We ran HSE06 on PrScSb in I4/mmm and found that its near-Fermi-level density of states (DOS, window half-width ≈ 0.2 eV) is 0.438 states/eV per atom, its spin polarization around the Fermi energy is 55.00 % and its largest local magnetic moment (spin contribution) is 2.362 μ_B.

When HfNbAg in No. 129 is calculated with PBEsol, the near-Fermi-level density of states (DOS, window half-width ≈ 0.2 eV) is 0.816 states/eV per atom, the shear modulus (VRH average) is 56.72 GPa, the VRH Young's modulus is 150.6 GPa, the second-order elastic constant C$_{11}$ is 209.3 GPa, the second-order elastic constant C$_{12}$ is 109.0 GPa and the second-order elastic constant C$_{13}$ is 117.9 GPa.

When Au$_3$Al$_2$ in No. 139 is calculated with r2SCAN, the near-Fermi-level density of states (DOS, window half-width ≈ 0.2 eV) is 0.251 states/eV per atom, the ħω_p (directional average) is 6.793 eV, the ħω_p,ab is 7.670 eV, the intraband plasma frequency ω$_p$ (E ∥ c) is 4.558 eV, the ρ × λ (directional average) is 12.54 10⁻¹⁶ Ω m² and the in-plane ρ$_0$ × λ (⊥ c) is 10.07 10⁻¹⁶ Ω m².

When Cd3Pt4Al in I4/mmm is calculated with r2SCAN, the near-Fermi-level density of states (DOS, window half-width ≈ 0.2 eV) is 0.234 states/eV per atom.

When Cs$_2$CuPbF$_6$ in No. 225 is calculated with TM, the near-Fermi-level density of states (DOS, window half-width ≈ 0.2 eV) is 0.366 states/eV per atom, the spin polarization around the Fermi energy is -99.94 % and the largest local magnetic moment (spin contribution) is 0.713 μ_B.

We ran PBEsol on a (100)-oriented Fe$_2$ZnAl surface in No. 119 (film 5.4 angstroms in thickness) and found that its near-Fermi-level density of states (DOS, window half-width ≈ 0.2 eV) is 0.731 states/eV per atom and its largest local magnetic moment (spin contribution) is 2.462 μ_B.

We ran MS2 on Pt3Al in Pm-3m (-3.6% biaxial strain in the (001) plane) and found that its near-Fermi-level density of states (DOS, window half-width ≈ 0.2 eV) is 0.633 states/eV per atom and its mean Fermi velocity ⟨v$_F$⟩ is 3.876 10⁵ m/s.

When TiMo$_4$In in No. 216 (at the lattice parameters of TiFe$_4$In) is calculated with HSE06, the near-Fermi-level density of states (DOS, window half-width ≈ 0.2 eV) is 0.559 states/eV per atom.

When W$_2$MoCr in No. 225 is calculated with HSE06, the near-Fermi-level density of states (DOS, window half-width ≈ 0.2 eV) is 0.234 states/eV per atom and the mean Fermi velocity ⟨v$_F$⟩ is 4.217 10⁵ m/s.

When MoSi2C3 in I-4m2 is calculated with r2SCAN, the near-Fermi-level density of states (DOS, window half-width ≈ 0.2 eV) is 0.504 states/eV per atom, the ħω_p (directional average) is 3.447 eV, the ħω_p,ab is 3.888 eV, the intraband plasma frequency ω$_p$ (E ∥ c) is 2.325 eV, the ρ × λ (directional average) is 15.43 10⁻¹⁶ Ω m² and the in-plane ρ$_0$ × λ (⊥ c) is 12.47 10⁻¹⁶ Ω m².

We ran HSE06 on a (110)-oriented PdAgZn$_2$ surface in No. 225 (film 6.5 angstroms in thickness) and found that its near-Fermi-level density of states (DOS, window half-width ≈ 0.2 eV) is 0.333 states/eV per atom.

When HfNbInAl in No. 99 is calculated with HSEsol, the near-Fermi-level density of states (DOS, window half-width ≈ 0.2 eV) is 0.346 states/eV per atom and the mean Fermi velocity ⟨v$_F$⟩ is 5.155 10⁵ m/s.

When NiIn$_2$ in No. 225 ((001)-plane biaxial strain: +1%) is calculated with PBEsol, the near-Fermi-level density of states (DOS, window half-width ≈ 0.2 eV) is 0.445 states/eV per atom, the mean Fermi velocity ⟨v$_F$⟩ is 9.642 10⁵ m/s, the E$_{strained}$ − E$_{unstrained}$ is 2.044 meV/atom and the avg. in-plane stress (+ = tension) is 1.629 GPa.

When AlCu$_5$ in No. 10 is calculated with PBEsol, the near-Fermi-level density of states (DOS, window half-width ≈ 0.2 eV) is 0.292 states/eV per atom, the shear modulus (VRH average) is 49.40 GPa, the VRH Young's modulus is 133.9 GPa, the polycrystalline Poisson's ratio ν (Hill average) is 0.356, the polycrystalline longitudinal sound velocity is 5.229 km s⁻¹ and the transverse wave speed c$_T$ in a polycrystalline solid is 2.474 km s⁻¹.

When CrNi$_7$ in No. 123 is calculated with HLE17, the near-Fermi-level density of states (DOS, window half-width ≈ 0.2 eV) is 1.389 states/eV per atom and the spin polarization around the Fermi energy is -37.68 %.

When a (001) film of MgZrSn (about 8 Å thick (on the ordered crystal's own axes), with Ge for the outermost Sn) is calculated with r2SCAN, the near-Fermi-level density of states (DOS, window half-width ≈ 0.2 eV) is 0.789 states/eV per atom.